PET-OMAD-S (machine-learned potential) gives Sc3SeTeS [No. 15] a unit cell volume (24 atoms) of 486.2 Å³. r2SCAN gives Pu2O3 [P-3m1] a volume of the conventional unit cell (Z = 1) of 74.55 Å³ and a volume per atom of 14.91 Å³. HSE06+D3 gives LaGaSb2 [No. 20] a volume of the unit cell (Z = 4) of 416.2 Å³. AM05 gives BiMoN3 [No. 63] a cell volume V of 283.8 Å³ and a number of atoms in the cell of 20. r2SCAN predicts that Zr2IrPt5 [No. 55] has a volume of the unit cell (16 atoms) of 257.6 Å³ and a volume per atom of 16.10 Å³. PET-MAD-S 1.6+D3(BJ) (machine-learned potential) predicts that GaAlPSb [No. 115] has a volume of the conventional unit cell (8 atoms) of 193.0 Å³. GFN1-xTB (tight binding) predicts that boron monophosphide [No. 187] has a conventional cell volume (Z = 1) of 22.00 Å³. r2SCAN gives Ti4PdCu [No. 123] a volume of the conventional unit cell of 93.60 Å³ and a number of formula units Z of 1. PET-OMAD-S+D3(BJ) (machine-learned potential) gives ScIn2AlN4 [No. 8] a conventional cell volume of 216.3 Å³ and a number of formula units Z of 2. r2SCAN gives ScZrSiGeAs2 [No. 25] a conventional cell volume of 112.0 Å³ and a number of atoms in the cell of 6. r2SCAN predicts that Li6Cl2I3Br [No. 1] has a volume of the unit cell (Z = 1) of 324.5 Å³. LDA predicts that TiSSe [No. 156] has a unit cell volume (Z = 1) of 56.31 Å³ and a volume per atom of 18.77 Å³. r2SCAN+U+rVV10 gives LiCu2VO4 [No. 121] a cell volume of 178.2 Å³ and a number of atoms in the cell of 16. r2SCAN+rVV10 predicts that HfTiNi [No. 62] has a unit cell volume of 195.4 Å³ and a number of formula units Z of 4. r2SCAN predicts that AgCuCdGeSe2S2 [No. 5] has a unit cell volume of 366.6 Å³, a number of atoms in the cell of 16 and a volume per atom of 22.91 Å³. PBEsol gives rock-salt lanthanum monosulphide a unit cell volume of 196.0 Å³, a number of formula units Z of 4 and a volume per atom of 24.50 Å³. LDA gives Cd5Hg3S7Se [No. 160] a conventional cell volume (hexagonal axes, 48 atoms) of 1189 Å³. r2SCAN gives Cu2BeSiS4 [Pmn21] a unit cell volume (16 atoms) of 265.6 Å³. MACE-MPA-0 (machine-learned potential) gives SrBa2YTe4 [No. 10] a unit cell volume (8 atoms) of 303.9 Å³. r2SCAN+D3(BJ) predicts that carborundum [No. 136] has a volume of the conventional unit cell of 85.78 Å³ and a number of atoms in the cell of 8. r2SCANh predicts that Cr11Si24As [No. 22] has a cell volume of 1696 Å³ and a number of formula units Z of 4. r2SCAN gives Ag2UO4 [Cmmm] a cell volume (14 atoms) of 231.9 Å³. CHGNet 0.3.0 (machine-learned potential) predicts that NbW2Mo [No. 35] has a unit cell volume of 132.8 Å³ and a number of atoms in the cell of 8. vdW-DF3-opt2 gives TlHgCl3 [No. 62] a cell volume V of 544.0 Å³, a number of formula units Z of 4 and a volume per atom of 27.20 Å³. r2SCAN predicts that CeB3C3 [No. 160] (remark: doubtful) has a unit-cell volume (hexagonal axes) of 204.9 Å³ and a number of formula units Z of 3. r2SCAN+rVV10 gives RbAuHfTe3 [No. 2] a unit cell volume of 375.7 Å³ and a number of atoms in the cell of 12. r2SCAN gives TaPt3 [No. 51] a unit cell volume (Z = 4) of 249.6 Å³. SevenNet-l3i5 (machine-learned potential) predicts that AuBiOSe [P4/nmm] has a unit cell volume (Z = 2) of 155.7 Å³ and a volume per atom of 19.46 Å³. r2SCAN gives Co2Ni5Pt [Immm] a cell volume V (16 atoms) of 181.4 Å³. mBEEF gives AlB2-type CaSi2 [P6/mmm] a cell volume V of 61.33 Å³ and a number of atoms in the cell of 3. r2SCAN predicts that Sn2Ge2Te5Se3 [No. 1] (remark: doubtful: it relaxed to a cell whose proportions differ from the given one's by over 8%) has a unit-cell volume of 414.3 Å³ and a number of formula units Z of 1. r2SCAN gives Ni3Si4 [No. 12] a unit cell volume (14 atoms) of 174.7 Å³ and a volume per atom of 12.48 Å³.